Sc2Te (Pnma)
functional: DFT (r2SCAN)
remark: metallic, and in good metals electrons carry most of the heat
bulk/shear modulus ratio: 1.71
v_l: 5.04 km/s
transverse acoustic velocity: 2.89 km/s
average sound velocity: 3.21 km/s
Debye temperature θ_D: 333 K
amorphous limit of the lattice thermal conductivity: 0.73 W m⁻¹ K⁻¹

KAu4In6 (P-6m2)
functional: DFT (r2SCAN)
bulk modulus B_0: 65 GPa